First-principles data

Compound	Symmetry	Functional	Result
Ag3TaTe4	P-43m	r2SCAN+rVV10	volume of the unit cell (Z = 1) 256.3 Å³
hafnium(IV) selenide	P2₁/c	r2SCAN	conventional cell volume (Z = 4) 279.8 Å³
Tl2SnH5F	I4mm	r2SCAN	unit cell volume 292.1 Å³; number of formula units Z 2
NbSi5C6	P3m1	r2SCAN	unit cell volume (12 atoms) 131.8 Å³
beta-copper monochloride	-	SevenNet-l3i5 (machine-learned potential)	cell volume 78.75 Å³; number of formula units Z 2
zincblende copper monobromide	-	PET-OMat-S (machine-learned potential)	cell volume 185.4 Å³; number of formula units Z 4
BaVF₆	R3̄m	SevenNet-0 (machine-learned potential)	unit-cell volume (hexagonal axes, 24 atoms) 357.2 Å³
BiNbNiSe₃	P2₁/m	r2SCAN	unit cell volume 292.1 Å³; number of formula units Z 2
CuAl₃	I4/mmm	LDA	cell volume V (8 atoms) 114.2 Å³
Mg2V4O9	C2/c	r2SCAN+U	volume of the unit cell 595.8 Å³; number of formula units Z 4
VMoN2	P-6m2	PBEsol	cell volume 36.50 Å³; number of atoms in the cell 4; volume per atom 9.125 Å³
CaCdI₄	P2/m	PET-OMat-S+D3(BJ) (machine-learned potential)	unit cell volume 224.5 Å³; number of atoms in the cell 6
MgCoO₃	Pm3̄m	PET-OMat-S (machine-learned potential)	volume of the unit cell 50.24 Å³; number of atoms in the cell 5
Cs3AuPb2Sn2	Pmmn	r2SCAN+rVV10	unit-cell volume (Z = 2) 684.8 Å³
Hf4GaN2	P63/mmc	r2SCAN	unit cell volume (Z = 2) 216.2 Å³; volume per atom 15.44 Å³
barium zinc oxysulfide	Pca2₁	r2SCAN	cell volume 337.8 Å³; number of formula units Z 4
Na₃Ga₃As₄O₁₂	I4̄3d	r2SCAN	unit cell volume (88 atoms) 1494 Å³; volume per atom 16.98 Å³
RbLiNpTe₃	Cmcm	r2SCAN+rVV10	unit cell volume 813.1 Å³; number of atoms in the cell 24; volume per atom 33.88 Å³
GeAs₂Te₄	R3̄m	r2SCAN+D4	cell volume V (hexagonal axes, Z = 3) 580.4 Å³; volume per atom 27.64 Å³
Ta₂Pd₅Pt₅	C2/m	r2SCAN	volume of the unit cell (24 atoms) 367.7 Å³
ScSbSeTe2	R3m	rev-vdW-DF2	conventional cell volume (hexagonal axes) 430.5 Å³; number of formula units Z 3
Mg₁₅CoO₁₆	R3̄m	r2SCAN+U	cell volume V (hexagonal axes, Z = 3) 893.8 Å³
Hf₂NiH₂	I4/mmm	r2SCAN	conventional cell volume 116.0 Å³; number of atoms in the cell 10
magnesium indium telluride	I4̄	HSE06+D3	cell volume (Z = 2) 466.2 Å³